Task: estimate the GGA-PBEsol result for tetragonal Sc-Ti-In-Al compound ScTiInAl in I4/mmm (remark: another spin order may be lower).
Answer: magnetic moment 1.12 μB per formula unit